First-principles data

HSE gives a neutral boron-site vacancy (site 3 of 3) in orthorhombic Mo2Ir3B5 (Imm2) (50-atom cell, from the pure elements) (remark: doubtful: it includes the strain energy of another functional's geometry) an E_form of 2.8 eV. r²SCAN gives tetragonal La2FeNi3As4 (P-4m2) a net magnetic moment μ of 0.0 μB/atom. r²SCAN predicts that monoclinic SrHfGeO5 (C2/c) has a vib. free energy (50 K) of 65 meV atom⁻¹, a vib. free energy (100 K) of 63 meV atom⁻¹, a vib. free energy (200 K) of 52 meV atom⁻¹, a vib. free energy (298 K) of 34 meV atom⁻¹, a vib. free energy (600 K) of -59 meV atom⁻¹ and a vib. free energy (1000 K) of -238 meV atom⁻¹. MACE-MPA-0 (machine-learned potential) gives rhombohedral nickel metasilicate (R-3) (-2.25% uniaxial strain along [0001], other dimensions held) a lowest zone-centre optic mode frequency (negative when imaginary) of 175.8 cm^-1. GGA-PBEsol gives ZrAuLi (I4mm) a cell volume per atom of 17 Å³/atom. r2SCAN+rVV10 predicts that UO2(NO3)2·6H2O (Cmc21) has an E_f of -1.2 eV/atom. As measured, it has a formation enthalpy of -3197.8 kJ/mol for UO2(NO3)2(H2O)6, or -1.1429 eV/atom (298 K). r2SCAN with HSE06 band edges gives the yttrium self-interstitial in spinel Y2MgS4 (remark: further charges may be stable) an E_ZPL (hole capture, initial charge +2) of 2.13 eV, a Franck–Condon shift for hole capture at charge +2 of 0.29 eV, a mean energy of the phonons coupled to hole capture by a centre of charge +2 of 35 meV, a lower bound to the Huang-Rhys S factor for hole capture at a centre in charge state +2 of 8.3, a ΔEb (classical, nonradiative hole capture, q = +2) of 2.87 eV and an Eem (radiative h⁺ capture, initial charge +2) of 1.84 eV. r²SCAN predicts that tetragonal Y2Mg2Ru (I4/mmm) has a real part ε1 of the complex permittivity for 633 nm light of -6.5 and an imaginary permittivity ε″ at 633 nm of 20. r²SCAN predicts that monoclinic Nb2Mn3Ga (C2) has a Ga quadrupolar coupling constant CQ (absolute value) of 11.1 MHz and a position of the highest-frequency peak in the gallium NQR spectrum of 5.58 MHz. r²SCAN gives tetragonal ordered CdTe0.5Se0.5 (P-4m2) a temperature derivative of the valence band maximum energy at 300 K without thermal expansion of 0.18 meV/K, a VBM ZPR (fixed lattice) of 25 meV and an electron–phonon renormalisation of the valence band maximum at 300 K with fixed lattice parameters of 67 meV. rVV10 gives HgSbP (Cm) (+0.8% uniaxial strain along [010]) a DOS within ~0.2 eV of EF of 0.138 states/eV per atom, a strain energy Es of 0.260 meV atom⁻¹ and a σ_uniaxial (tensile > 0) of 0.301 GPa. r²SCAN predicts that monoclinic Nb2CoIrSn2 (Pm) has a C11 of 279 GPa, a C12 of 125 GPa, a C13 of 127 GPa, a C22 of 276 GPa, a C23 of 125 GPa and a C33 of 278 GPa. HSE06 + SOC predicts that holes in half-Heusler HfIrBi (F-43m) has a 600 K Seebeck coefficient when doped to 1e+18 carriers per cubic centimeter of -32 μV/K, a 600 K Seebeck coefficient when doped to 1e+19 carriers per cubic centimeter of 76 μV/K, a 600 K Seebeck coefficient when doped to 1e+20 carriers per cubic centimeter of 171 μV/K and a 600 K Seebeck coefficient when doped to 1e+21 carriers per cubic centimeter of 73 μV/K. r²SCAN gives MgHgS2 (P3m1) (+1.5% uniaxial strain along [1-100]) a lowest zone-centre optic mode frequency (negative when imaginary) of 21.39 cm^-1. r2SCAN+U gives rhombohedral dicobalt trisulfate (R-3c) an EFG tensor eigenvalue Vzz for Co of -20.3 ×10²¹ V/m², an EFG asymmetry parameter η at the Co site of 0.00, a Co quadrupolar coupling constant CQ (absolute value) of 206 MHz, a position of the highest-frequency peak in the cobalt NQR spectrum of 44.1 MHz, an EFG tensor eigenvalue Vzz for S of 1.39 ×10²¹ V/m² and an EFG asymmetry parameter η at the S site of 0.16. GGA-PBEsol predicts that AuCoTe2 (P63/mmc) has a lowest zone-centre optic mode frequency (negative when imaginary) of 17.25 cm^-1. HSE gives antifluorite dilithium sulfide a computed energy gap of 4.3 eV. r2SCAN with HSE06 band edges predicts that Pt2Si on Si(001), with segregated Cl (remark: this method failed its lab check) has an electron injection barrier of 0.69 eV and a hole injection barrier of 0.43 eV. r2SCAN+rVV10 shifted to the HSE06 gap predicts that tetragonal Rb2PuBr6 (P4/mnc) has a long-wavelength refractive index of 1.87, an ε∞ of 3.49, a real refractive index (589 nm) of 1.97, a Δn (long-wavelength limit) of 0.033, a double refraction for 589 nm light of 0.063 and a photon energy at which the direct absorption coefficient reaches 1 μm⁻¹ of 2.41 eV. r²SCAN predicts that amorphous Mg0.35Al0.31Si0.18Y0.16O1.415 (remark: a learned potential made the glass) has a formation energy of -3.129 eV/atom. r²SCAN predicts that a (112) slab of tetragonal LaCu2Sn2 (P4/nmm) has a surface energy of 1.0 J/m2. MACE-MPA-0 (machine-learned potential) gives HfNi6Sn (P-6m2) a lowest zone-centre optic mode frequency (negative when imaginary) of 81.17 cm^-1. r²SCAN gives YAu6Sn (C2/m) an ε″ (interband, 3 eV) of 9.4 and an ε″ (interband, 5 eV) of 6.4. GGA-PBEsol gives cubic Pt7Ag (Fm-3m) a lowest zone-centre optic mode frequency (negative when imaginary) of 90.78 cm^-1.